Simulation summary

Compound	Symmetry	Functional	Result
BiGeO6Sb	P312	DFT-r2SCAN	mean longitudinal optical phonon energy ħω_LO 57 meV
KO2Sc	R-3m	DFT-r2SCAN	mean longitudinal optical phonon energy ħω_LO 71 meV; high-frequency dielectric constant ε_∞ used in the polaron model 3.60; static relative permittivity ε_s entering the polaron model 15.5